First-principles data

We ran r2SCAN shifted to the HSE06 gap on MgZrN2 (R-3m, No. 166) and found that its computed onset above band gap is 1.14 eV, its onset of direct absorption at 10 per μm is 3.23 eV, its direct absorption at 589 nm is 0.00 per μm and its efficiency of an ideal solar cell 0.5 μm thick by direct absorption is 1.7 %.
When RbVF4·2H2O (C2/c, No. 15) is calculated with r2SCAN+U, the mean Bader basin volume (Rb) is 26.3 Å³, the mean Bader basin volume (V) is 7.9 Å³, the mean Bader basin volume (O) is 17.4 Å³, the mean Bader basin volume (H) is 1.5 Å³ and the mean Bader basin volume (F) is 16.2 Å³.
We ran r2SCAN on potassium nickel(IV) periodate (P312, No. 149) and found that its energy above hull is 0.0 meV/atom, its cohesive energy is 3.51 eV/atom, its density is 4.12 g/cm³ and its formation energy with spin-orbit coupling is -0.855 eV/atom.
When Rb4MgBr6 (R-3c, No. 167) is calculated with r2SCAN+rVV10, the bulk modulus is 17 GPa.
When CaPbHgCl6 (P-31c, No. 163) is calculated with r2SCAN+rVV10, the mean Bader charge (Ca) is 1.60 e, the mean Bader charge (Pb) is 1.38 e, the mean Bader charge (Hg) is 0.97 e and the mean Bader charge (Cl) is -0.66 e.
We ran rVV10 on ordered In0.75Ga0.25Se0.5S0.5 (R3m, No. 160) (uniaxial [11-20] strain of +3%, laterally clamped) and found that its lowest optical phonon at the zone centre (negative if imaginary) is 18.98 cm⁻¹.
We ran r2SCAN+U on MgFeTi4O10 (Amm2) and found that its largest spin moment within a sphere is 3.40 μB.
When Ca2Ni4AlSi3 (P-4m2, No. 115) is calculated with r2SCAN, the field gradient Vzz (Ca) is 1.20 ×10²¹ V/m², the field gradient's asymmetry (Ca) is 0.43, the quadrupole coupling size (Ca) is 1.18 MHz, the highest NQR line (Ca) is 0.248 MHz, the field gradient Vzz (Al) is -1.15 ×10²¹ V/m² and the field gradient's asymmetry (Al) is 0.00.
We ran r2SCAN on CdGaON (Pca21, No. 29) and found that its gap slope with pressure is 19.0 meV/GPa, its computed gap slope with log volume is -2.82 eV, its computed least direct gap slope with log volume is -2.82 eV and its hydrostatic bulk modulus is 148 GPa.
We ran HSE06 with spin–orbit coupling on negative charge carriers (e⁻) in Ruddlesden–Popper Ba3Zr2O7 and found that its Seebeck coefficient at 900 K (doping 1e+18 per cm³) is -606 μV/K, its Seebeck coefficient at 900 K (doping 1e+19 per cm³) is -409 μV/K, its Seebeck coefficient at 900 K (doping 1e+20 per cm³) is -218 μV/K and its Seebeck coefficient at 900 K (doping 1e+21 per cm³) is -93 μV/K.
When MnCr2VO8 (Cmmm, No. 65) is calculated with r2SCAN, the Curie temperature is 257 K and the mean field temperature is 388 K.
We ran r2SCAN with HSE06 band edges on nitrogen at the oxygen position (N_O) in BaPd(PO4)2 (C2/m, No. 12) (Wyckoff 8j, x = 0.01, y = 0.26, z = 0.31) and found that its transition level above valence band (+1/0) is 0.40 eV, its transition level below conduction band (+1/0) is 2.20 eV, its transition level above valence band (0/-1) is 2.44 eV and its transition level below conduction band (0/-1) is 0.16 eV.
When ordered Sr2MgW0.2Mo0.8O6 (P-1, No. 2) is calculated with r2SCAN, the volume is 12 Å³ per atom.
When holes in B3 magnesium telluride is calculated with HSE06 with spin–orbit coupling, the Seebeck coefficient at 600 K (doping 1e+18 per cm³) is 640 μV/K, the Seebeck coefficient at 600 K (doping 1e+19 per cm³) is 442 μV/K, the Seebeck coefficient at 600 K (doping 1e+20 per cm³) is 250 μV/K and the Seebeck coefficient at 600 K (doping 1e+21 per cm³) is 99 μV/K.
We ran HSE06 on nickel(II) selenate (Cmcm, No. 63) and found that its free path beyond which half of the heat is carried at 300 K by the Boltzmann equation in HSE06 is 27.7 nm and its share of the heat-carrying phonons' scattering that is by four-phonon collisions at 300 K by the Boltzmann equation in HSE06 is 5.2 %.
We ran r2SCAN on Y6Co2Ru (Immm, No. 71) and found that its resistivity times mean free path along worst axis is 49.9 ×10⁻¹⁶ Ω m² and its spin polarisation of current is -4 %.